{"compound": "Sc₄BiTe₃", "space_group": "Cmmm, #65", "method": "r2SCAN+rVV10", "interband ε2 (0.5 eV)": 11, "interband ε2 (0.75 eV)": 5.1, "interband ε2 (1 eV)": 4.1, "interband ε2 (1.25 eV)": 5.0, "interband ε2 (1.5 eV)": 5.6, "interband ε2 (2 eV)": 6.4}
{"compound": "PuZn2", "space_group": "Fd-3m", "method": "r2SCAN meta-GGA", "interband ε2 (3 eV)": 13, "interband ε2 (5 eV)": 5.5}
{"compound": "IrNi₅", "space_group": "P-62m, #189", "method": "r2SCAN meta-GGA", "interband ε2 (0.5 eV)": 123, "interband ε2 (0.75 eV)": 78, "interband ε2 (1 eV)": 56, "interband ε2 (1.25 eV)": 46, "interband ε2 (1.5 eV)": 42, "interband ε2 (2 eV)": 30}
{"compound": "Ru₃Sc₃BP₂", "space_group": "P-62m, #189", "method": "r2SCAN meta-GGA", "interband ε2 (3 eV)": 18, "interband ε2 (5 eV)": 10}
{"compound": "Bi₃InCa₂", "space_group": "C2/c, #15", "method": "r2SCAN+rVV10", "interband ε2 (0.5 eV)": 79, "interband ε2 (0.75 eV)": 50, "interband ε2 (1 eV)": 36, "interband ε2 (1.25 eV)": 30, "interband ε2 (1.5 eV)": 26, "interband ε2 (2 eV)": 15}
{"compound": "PtMg₁₁Y", "space_group": "C2/m, #12", "method": "r2SCAN meta-GGA", "interband ε2 (0.5 eV)": 104, "interband ε2 (0.75 eV)": 64, "interband ε2 (1 eV)": 42, "interband ε2 (1.25 eV)": 30, "interband ε2 (1.5 eV)": 27, "interband ε2 (2 eV)": 18}
{"compound": "RhDyGe₂", "space_group": "Immm, #71", "method": "r2SCAN meta-GGA", "interband ε2 (0.5 eV)": 46, "interband ε2 (0.75 eV)": 30, "interband ε2 (1 eV)": 26, "interband ε2 (1.25 eV)": 22, "interband ε2 (1.5 eV)": 19, "interband ε2 (2 eV)": 16}
{"compound": "AuNb₃", "space_group": "Cmmm, #65", "method": "r2SCAN meta-GGA", "interband ε2 (0.5 eV)": 90, "interband ε2 (0.75 eV)": 70, "interband ε2 (1 eV)": 54, "interband ε2 (1.25 eV)": 45, "interband ε2 (1.5 eV)": 38, "interband ε2 (2 eV)": 24}
{"compound": "GaPtPd₃", "space_group": "Pnma, #62", "method": "r2SCAN meta-GGA", "interband ε2 (0.5 eV)": 96, "interband ε2 (0.75 eV)": 75, "interband ε2 (1 eV)": 49, "interband ε2 (1.25 eV)": 35, "interband ε2 (1.5 eV)": 28, "interband ε2 (2 eV)": 21}
{"compound": "AlHfRh₂", "space_group": "I4/mmm, #139", "method": "r2SCAN meta-GGA", "interband ε2 (3 eV)": 11, "interband ε2 (5 eV)": 14}
{"compound": "Ta₄YC₄", "space_group": "I4/m, #87", "method": "r2SCAN meta-GGA", "interband ε2 (0.5 eV)": 34, "interband ε2 (0.75 eV)": 35, "interband ε2 (1 eV)": 34, "interband ε2 (1.25 eV)": 29, "interband ε2 (1.5 eV)": 28, "interband ε2 (2 eV)": 18}
{"compound": "Y₂Ca", "space_group": "P-3m1, #164", "method": "r2SCAN meta-GGA", "interband ε2 (0.5 eV)": 60, "interband ε2 (0.75 eV)": 34, "interband ε2 (1 eV)": 29, "interband ε2 (1.25 eV)": 24, "interband ε2 (1.5 eV)": 22, "interband ε2 (2 eV)": 13}
{"compound": "V4CrRu3", "space_group": "Pmmm", "method": "r2SCAN meta-GGA", "interband ε2 (0.5 eV)": 62, "interband ε2 (0.75 eV)": 41, "interband ε2 (1 eV)": 30, "interband ε2 (1.25 eV)": 30, "interband ε2 (1.5 eV)": 29, "interband ε2 (2 eV)": 37}
{"compound": "In₃Ni₂Y₃", "space_group": "P-62m, #189", "method": "r2SCAN meta-GGA", "interband ε2 (0.5 eV)": 61, "interband ε2 (0.75 eV)": 38, "interband ε2 (1 eV)": 39, "interband ε2 (1.25 eV)": 27, "interband ε2 (1.5 eV)": 24, "interband ε2 (2 eV)": 16}
{"compound": "ZnNi₂ScY", "space_group": "Imm2, #44", "method": "r2SCAN meta-GGA", "interband ε2 (3 eV)": 14, "interband ε2 (5 eV)": 5.8}
{"compound": "Ag2Te", "space_group": "Pmmn", "method": "r2SCAN meta-GGA", "interband ε2 (0.5 eV)": 4.2, "interband ε2 (0.75 eV)": 3.4, "interband ε2 (1 eV)": 3.5, "interband ε2 (1.25 eV)": 5.2, "interband ε2 (1.5 eV)": 8.3, "interband ε2 (2 eV)": 11}
{"compound": "RhPd6Zn5", "space_group": "Cmmm", "method": "r2SCAN meta-GGA", "interband ε2 (3 eV)": 11, "interband ε2 (5 eV)": 5.4}
{"compound": "Al₃IrMg₃Si₂", "space_group": "P-62m, #189", "method": "r2SCAN meta-GGA", "interband ε2 (3 eV)": 22, "interband ε2 (5 eV)": 9.3}
{"compound": "AlY₄Se₃", "space_group": "Cmmm, #65", "method": "r2SCAN+rVV10", "interband ε2 (0.5 eV)": 23, "interband ε2 (0.75 eV)": 22, "interband ε2 (1 eV)": 19, "interband ε2 (1.25 eV)": 15, "interband ε2 (1.5 eV)": 12, "interband ε2 (2 eV)": 9.0}
{"compound": "Ca2Pd6Ge", "space_group": "R-3m", "method": "r2SCAN meta-GGA", "interband ε2 (3 eV)": 11, "interband ε2 (5 eV)": 4.7}
{"compound": "C₁₂H₂AgCl₂N₄", "space_group": "P2/c, #13", "method": "r2SCAN+rVV10", "interband ε2 (0.5 eV)": 0.00, "interband ε2 (0.75 eV)": 0.13, "interband ε2 (1 eV)": 5.4, "interband ε2 (1.25 eV)": 13, "interband ε2 (1.5 eV)": 2.7, "interband ε2 (2 eV)": 0.56}
{"compound": "Zr₅Sb₃As", "space_group": "P6₃/mcm, #193", "method": "r2SCAN meta-GGA", "interband ε2 (0.5 eV)": 54, "interband ε2 (0.75 eV)": 44, "interband ε2 (1 eV)": 38, "interband ε2 (1.25 eV)": 41, "interband ε2 (1.5 eV)": 32, "interband ε2 (2 eV)": 16}
{"compound": "Zr₄GaS₈", "space_group": "R-3m, #166", "method": "r2SCAN+rVV10", "interband ε2 (0.5 eV)": 12, "interband ε2 (0.75 eV)": 4.7, "interband ε2 (1 eV)": 2.6, "interband ε2 (1.25 eV)": 2.8, "interband ε2 (1.5 eV)": 3.0, "interband ε2 (2 eV)": 3.6}
{"compound": "ZrSb", "space_group": "P6₃/mmc, #194", "method": "r2SCAN+rVV10", "interband ε2 (3 eV)": 13, "interband ε2 (5 eV)": 8.6}
{"compound": "BaInSn3", "space_group": "Cmcm", "method": "r2SCAN meta-GGA", "interband ε2 (3 eV)": 15, "interband ε2 (5 eV)": 5.2}
{"compound": "CaIrGe2", "space_group": "Cmcm", "method": "r2SCAN meta-GGA", "interband ε2 (3 eV)": 7.8, "interband ε2 (5 eV)": 6.3}
{"compound": "Zn₃AgCa", "space_group": "I4mm, #107", "method": "r2SCAN meta-GGA", "interband ε2 (0.5 eV)": 59, "interband ε2 (0.75 eV)": 54, "interband ε2 (1 eV)": 34, "interband ε2 (1.25 eV)": 24, "interband ε2 (1.5 eV)": 23, "interband ε2 (2 eV)": 10}
{"compound": "PaSc3Tc3", "space_group": "R3m", "method": "r2SCAN meta-GGA", "interband ε2 (3 eV)": 23, "interband ε2 (5 eV)": 11}
{"compound": "Ga₄Pd₇Y₃", "space_group": "C2/m, #12", "method": "r2SCAN meta-GGA", "interband ε2 (0.5 eV)": 86, "interband ε2 (0.75 eV)": 59, "interband ε2 (1 eV)": 37, "interband ε2 (1.25 eV)": 29, "interband ε2 (1.5 eV)": 25, "interband ε2 (2 eV)": 18}
{"compound": "GaBa₃O", "space_group": "Pm-3m, #221", "method": "r2SCAN+rVV10", "interband ε2 (3 eV)": 5.9, "interband ε2 (5 eV)": 3.3}
{"compound": "CaAg2In3", "space_group": "Immm", "method": "r2SCAN meta-GGA", "interband ε2 (3 eV)": 7.3, "interband ε2 (5 eV)": 3.4}
{"compound": "RhCoYSi₂", "space_group": "I-4m2, #119", "method": "r2SCAN meta-GGA", "interband ε2 (3 eV)": 11, "interband ε2 (5 eV)": 8.0}